Simulation summary

[r2SCAN+rVV10] Ba5GeBr5 in C2/m, #12: electrons per atom (filled shells, Ba 5p) = 5.9, band centre from the Fermi level (filled shells, Ba 5p) = -14.99 eV, electrons per atom (filled shells, Ge 4s) = 1.7, band centre from the Fermi level (filled shells, Ge 4s) = -7.51 eV, electrons per atom (filled shells, Ge 4p) = 4.5, band centre from the Fermi level (filled shells, Ge 4p) = -1.31 eV
[r2SCAN] OsPb2NaO6 in P2_1/c, #14: electrons per atom (filled shells, O 2p) = 4.9, band centre from the Fermi level (filled shells, O 2p) = -3.77 eV
[r2SCAN] CuTc2U in P4/mmm, #123: electrons per atom (filled shells, U 6d) = 3.4, band centre from the Fermi level (filled shells, U 6d) = -3.11 eV, electrons per atom (filled shells, U 5f) = 2.9, band centre from the Fermi level (filled shells, U 5f) = -1.36 eV, electrons per atom (filled shells, Tc 4d) = 6.0, band centre from the Fermi level (filled shells, Tc 4d) = -2.31 eV
[r2SCAN] Ga5La3O12 in Ia-3d, #230: electrons per atom (filled shells, Ga 4p) = 0.7, band centre from the valence band top (filled shells, Ga 4p) = -2.98 eV, electrons per atom (filled shells, O 2p) = 4.9, band centre from the valence band top (filled shells, O 2p) = -1.77 eV
[r2SCAN] SnAg4Ba in F-43m, #216: electrons per atom (filled shells, Ba 5p) = 6.0, band centre from the Fermi level (filled shells, Ba 5p) = -13.60 eV, electrons per atom (filled shells, Ag 4d) = 9.9, band centre from the Fermi level (filled shells, Ag 4d) = -4.72 eV, electrons per atom (filled shells, Sn 5s) = 1.7, band centre from the Fermi level (filled shells, Sn 5s) = -6.84 eV
[r2SCAN] Mn9Nb2Zr in R-3m, #166: electrons per atom (filled shells, Zr 4d) = 3.2, band centre from the Fermi level (filled shells, Zr 4d) = -1.93 eV, electrons per atom (filled shells, Nb 4d) = 4.4, band centre from the Fermi level (filled shells, Nb 4d) = -1.95 eV, electrons per atom (filled shells, Mn 3d) = 5.7, band centre from the Fermi level (filled shells, Mn 3d) = -2.95 eV
[r2SCAN] ReUB3 in P6_3/mmc, #194: electrons per atom (filled shells, B 2p) = 2.3, band centre from the Fermi level (filled shells, B 2p) = -4.02 eV
[r2SCAN] PtPd6Ni2 in C2/m, #12: electrons per atom (filled shells, Ni 3d) = 8.6, band centre from the Fermi level (filled shells, Ni 3d) = -2.31 eV, electrons per atom (filled shells, Pd 4d) = 9.3, band centre from the Fermi level (filled shells, Pd 4d) = -2.79 eV, electrons per atom (filled shells, Pt 5d) = 9.0, band centre from the Fermi level (filled shells, Pt 5d) = -2.85 eV